Cr₂SiO₆ (No. 58) was studied in r²SCAN+U, where its Fermi-level density of states equals 0.067 per eV per atom. La₅CuPb₃ (No. 193) was studied in r2SCAN, where its Fermi-level density of states equals 0.67 per eV per atom. Sc₂Ni₂Si (No. 71) was studied in r2SCAN, where its Fermi-level density of states equals 0.74 per eV per atom. Within r2SCAN, CrU2S6 (P21/c) is found to have a Fermi-level density of states of 0.39 per eV per atom. Within r2SCAN, Ca₂PtZn₃Ge₄ (No. 115) is found to have a Fermi-level density of states of 0.34 per eV per atom. Within r2SCAN, NbMnRuGe (No. 216) is found to have a Fermi-level density of states of 0.051 per eV per atom. Within r2SCAN, ZnGa4Bi (C2/m) is found to have a Fermi-level density of states of 0.20 per eV per atom. Within r2SCAN, Mg₂IrPt (No. 123) is found to have a Fermi-level density of states of 0.28 per eV per atom. Within r2SCAN, Ba₂InGa (No. 123) is found to have a Fermi-level density of states of 0.067 per eV per atom. Within r2SCAN, MnCu₅Sn₂ (No. 123) is found to have a Fermi-level density of states of 0.27 per eV per atom. Within r2SCAN, LaPd₂GeSi (No. 107) is found to have a Fermi-level density of states of 0.50 per eV per atom. Ti2Au2In (P4/mbm) was studied in r2SCAN, where its Fermi-level density of states equals 0.38 per eV per atom. Within r2SCAN, MoCu₅ (No. 123) is found to have a Fermi-level density of states of 0.43 per eV per atom. Within r²SCAN+rVV10, K₂Pd₂Tl (No. 166) is found to have a Fermi-level density of states of 0.46 per eV per atom. Within r2SCAN, TiTaRhAu (No. 99) is found to have a Fermi-level density of states of 0.48 per eV per atom. Within r²SCAN+rVV10, C16H6CuN8 (P-1) is found to have a Fermi-level density of states of 0.086 per eV per atom. Within r2SCAN, TaPd12In3 (P4/mmm) is found to have a Fermi-level density of states of 0.34 per eV per atom. Within r2SCAN, Ba5PtN (C2/c) is found to have a Fermi-level density of states of 0.56 per eV per atom. MgHfCoIr (No. 216) was studied in r2SCAN, where its Fermi-level density of states equals 0.36 per eV per atom. Within r2SCAN, ThMn₁₂ (No. 119) is found to have a Fermi-level density of states of 0.68 per eV per atom. Within r2SCAN, V₄W₂Zn₃C₃ (No. 15) is found to have a Fermi-level density of states of 0.41 per eV per atom. KAg₂RuBr₈ (No. 2) was studied in r²SCAN+rVV10, where its Fermi-level density of states equals 0.48 per eV per atom. V₂MoSe₆ (No. 12) was studied in r²SCAN+rVV10, where its Fermi-level density of states equals 0.18 per eV per atom. YScTe₂ (No. 166) was studied in r²SCAN+rVV10, where its Fermi-level density of states equals 0.66 per eV per atom.